Computed values

We ran r²SCAN+U on EuCuAs (P6₃/mmc, No. 194) and found that its E(trivalent) − E(divalent) is 0.87 eV per ion and its volumetric shrinkage −ΔV/V on valence change from 2+ to 3+ is 9.3 %.